tetragonal Ti5Si3 in I4/mcm
functional: r2SCAN
energy above hull: 47 meV/atom
cohesive energy: 5.43 eV/atom
states at Fermi level: 0.68 per eV per atom
unenhanced Sommerfeld coefficient: 12.88 mJ/(mol K²)
density: 4.37 g/cm³
experimental value: Ti5Si3 (hexagonal, P63/mcm): density = 4.32 g/cm³ (X-ray density)

Zr4RhPd in Cmmm
functional: r2SCAN
energy above hull: 0.0 meV/atom
cohesive energy: 5.93 eV/atom
states at Fermi level: 0.64 per eV per atom
unenhanced Sommerfeld coefficient: 9.06 mJ/(mol K²)
density: 8.09 g/cm³

WC-type MoN
functional: PBEsol
lowest optical phonon at the zone centre (negative if imaginary): 506.5 cm⁻¹
mean linear thermal expansion coefficient at 300 K: 6.741 10⁻⁶/K
thermal expansion coefficient across the c axis at 300 K: 5.721 10⁻⁶/K
thermal expansion coefficient along the c axis at 300 K: 8.780 10⁻⁶/K
mean Grüneisen parameter at 300 K: 2.244
heat capacity at constant pressure at 300 K: 41.06 J/(mol K)

orthorhombic CuMg14FeO16 in Pmmm
functional: r2SCAN+U
energy above hull: 35 meV/atom
states at Fermi level: 0.10 per eV per atom
unenhanced Sommerfeld coefficient: 7.7 mJ/(mol K²)
density: 3.97 g/cm³

tetragonal Sc4TiPt5 in P4/mmm
functional: r2SCAN
energy above hull: 58 meV/atom
cohesive energy: 6.12 eV/atom
states at Fermi level: 0.75 per eV per atom
unenhanced Sommerfeld coefficient: 17.8 mJ/(mol K²)
density: 11.51 g/cm³
formation energy with spin-orbit coupling: -1.185 eV/atom

monoclinic Mn2TiTe6 in C2/m
functional: r2SCAN+rVV10
energy above hull: 29 meV/atom
cohesive energy: 3.51 eV/atom
states at Fermi level: 0.43 per eV per atom
unenhanced Sommerfeld coefficient: 9.09 mJ/(mol K²)
density: 6.20 g/cm³
formation energy with spin-orbit coupling: -0.523 eV/atom

tetragonal YSc2Sn in P4/mmm
functional: r2SCAN
energy above hull: 102 meV/atom
cohesive energy: 4.33 eV/atom
states at Fermi level: 0.64 per eV per atom
unenhanced Sommerfeld coefficient: 6.04 mJ/(mol K²)
density: 4.93 g/cm³
formation energy with spin-orbit coupling: -0.469 eV/atom

Ba3ZnPtO6 in R-3c
functional: r2SCAN
vibrational entropy (50 K): 30 J/(mol K)
vibrational entropy (100 K): 95 J/(mol K)
vibrational entropy (200 K): 209 J/(mol K)
vibrational entropy (298 K): 296 J/(mol K)
vibrational entropy (600 K): 471 J/(mol K)
vibrational entropy (1000 K): 607 J/(mol K)